First-principles data

According to WC, the (11-20) surface of hexagonal Co3Ag intermetallic (space group P-6m2) (5.2 Å film) has a DOS near E_F (about ±0.2 eV) of 1.012 states/eV per atom and a max. atomic spin moment m_s of 1.848 μB.
At the DFT-r2SCAN level, MoZn5Al8 (space group I-4m2) shows an unscreened Drude plasma frequency ħω_p of 3.94 eV, an unscreened plasma energy (minimum over polarisation directions) of 3.44 eV, a lowest plasmon energy ħω_pl of 15.68 eV, a fraction of incident sunlight absorbed by an opaque specimen of 35 %, a daylight transmittance of a 10 nm film of 9 % and a width of the energy range where the principal components of Re ε differ in sign of 0.00 eV.
According to DFT-r2SCAN, the (110) surface of YRu2Zn20 (space group Fd-3m) (ending in half a plane of RuZn over 2 Zn) has a directionally averaged tensile surface stress of 0.5 N/m.
According to r²SCAN+U, the random-alloy phase of Ni2Si0.375Ge0.625O4 (space group Fd-3m) has an average nearest-neighbor distance d(Si–O) of 1.66 Å and an average nearest-neighbor distance d(Ge–O) of 1.78 Å.
At the HSE06+SOC level, mobile electrons in monoclinic silver arsenide (AgAs2) (space group P21/c) shows a largest ratio of power factor to scattering time at 300 K of 21 ×10¹⁰ W/(m K² s), a largest ratio of power factor to scattering time at 600 K of 53 ×10¹⁰ W/(m K² s) and a largest ratio of power factor to scattering time at 900 K of 80 ×10¹⁰ W/(m K² s).
According to r²SCAN+rVV10, F-43m ZnSe(110) covered by I-42d CuAlSe2(110) has a valence band step from ZnSe to CuAlSe2 of 0.72 eV.
According to DFT-r2SCAN, hexagonal aluminium phosphite (Al2(HPO3)3) (space group P63/m) (at 600 K) has a κ_ph of 2.8 W m-1 K-1, a monoisotopic lattice thermal conductivity of 2.8 W m-1 K-1, a κ_L at 100 nm grain size of 2.4 W m-1 K-1, a lattice thermal diffusivity of 0.98 mm²/s, a ρc_v of 2.88 MJ/(m³ K) and a heat-capacity-weighted mean anharmonic linewidth relative to frequency (%) of 4.4.
At the DFT-r2SCAN level, tetragonal Ti2Ni9Zn intermetallic (space group P4/mmm) shows a formation enthalpy of -0.35 eV per atom.
At the DFT-r2SCAN level, monoclinic Mg2Ca2Sr2Sb2AsP (space group Cm) shows an average electron effective mass of 0.32 m_0.
At the r²SCAN+rVV10 level, monoclinic rubidium lead sulfide (Rb2Pb2S3) (space group C2/c) shows a hull distance of 0.0 meV per atom, a cohesive energy E_c of 3.40 eV per atom, a volumetric mass density of 5.07 g/cm³ and a spin-orbit-corrected formation energy per atom of -0.915 eV per atom.
At the DFT-r2SCAN level, tetragonal thorium zinc germanide (ThZnGe2) (space group I4/mmm) shows an unscreened Drude plasma frequency ħω_p of 2.76 eV, an unscreened plasma energy (minimum over polarisation directions) of 1.49 eV, a lowest plasmon energy ħω_pl of 15.06 eV, a fraction of incident sunlight absorbed by an opaque specimen of 45 %, a daylight transmittance of a 10 nm film of 18 % and a width of the energy range where the principal components of Re ε differ in sign of 0.00 eV.
At the DFT-r2SCAN level, cubic Cr4GeS8 (space group F-43m) shows an rms atomic displacement of chromium per Cartesian direction at 298 K of 0.081 Å, an rms atomic displacement of germanium per Cartesian direction at 298 K of 0.076 Å and an rms atomic displacement of sulfur per Cartesian direction at 298 K of 0.083 Å.
At the DFT-r2SCAN level, tetragonal ruthenium germanide (RuGe2) (space group I4/mcm) shows a DOS near E_F (about ±0.4 eV) of 0.491 states/eV per atom and a Γ-point frequency of the computational cell's topmost phonon branch of 279.4 cm^-1.
At the EAM (force field) level, W2Cu5Pt7Pd2 (space group I-42m) shows a mean atomic volume of 14.1 A^3/atom.
At the AM05 level, rock-salt SrSe (space group Fm-3m) shows a compression modulus of 43 GPa. Experimentally, it has a bulk modulus of 43 GPa (rock-salt).
At the r²SCAN with HSE06 band edges level, Li on the Zn site in zincblende zinc monoxide (remark: further charges may be stable) shows a N_unpaired (q = 0) of 1 and a N_unpaired (q = -1) of 0.00.
According to r²SCAN+rVV10 shifted to the HSE06 gap, C11H18N4O5SZn (space group P-1) has an energy at which direct absorption first reaches 1 per micrometre of 5.64 eV, a computed onset energy in excess of the band gap E_g of 0.22 eV, an energy at which direct absorption first reaches 10 per micrometre of 5.84 eV, an α_dir(589 nm) of 0.00 per μm and a maximum theoretical PV efficiency for a 0.5-micrometer-thick absorber (direct absorption only) of 0.0 %.
At the r²SCAN+rVV10 level, B5N36Si59 glass (2.596 g/cc) (remark: a learned potential made the glass) shows a Cahill-Watson-Pohl minimum thermal conductivity at T = 300 K of 1.3 W m-1 K-1, a Cahill-Pohl minimum thermal conductivity at high temperature of 1.8 W m-1 K-1, a longitudinal acoustic velocity of 8.77 km s⁻¹ and a transverse sound velocity of 5.06 km s⁻¹.
At the LAK level, trigonal caesium hexafluorohafnate (Cs2HfF6) (space group P-3m1) shows a computed E_g of 8.12 eV.
According to optB86b-vdW, Sn5Se6 (space group R-3m) has a total magnetic moment per atom of 0.00 μB per atom.
According to DFT-r2SCAN, Nb5Ru6Sb (space group Immm) has a C_abs/V of a small sphere in water (400–700 nm) of 7.0 μm²/μm³ and a C_abs/V of a small sphere in water (700–1350 nm) of 2.8 μm²/μm³.
At the SevenNet-l3i5 (machine-learned potential) level, SrNi2P2 (space group I4/mmm) shows a G_VRH of 24.29 GPa, a polycrystalline Young's modulus (Hill) of 64.17 GPa, a c11 of 142.2 GPa, a c12 of 19.26 GPa, a c13 of 51.27 GPa and a c33 of 55.12 GPa.
According to DFT-PBEsol, B3 aluminium arsenide (-2% biaxial strain in the (001) plane) has a total energy per atom referenced to zero strain of 6.504 meV per atom and a direction-averaged in-plane stress σ_ip (positive for tension) of -2.292 GPa.
According to DFT-r2SCAN, orthorhombic MgRuCuZn intermetallic (space group Pmmm) has a magnitude of e²qQ/h at the Ru site of 17.0 MHz, a maximum ruthenium nuclear quadrupole resonance (NQR) frequency of 4.60 MHz, a Cu-site V_zz of 6.38 ×10²¹ V/m², an asymmetry parameter η of the Cu EFG tensor of 0.11, a magnitude of e²qQ/h at the Cu site of 33.9 MHz and a maximum copper nuclear quadrupole resonance (NQR) frequency of 17.0 MHz.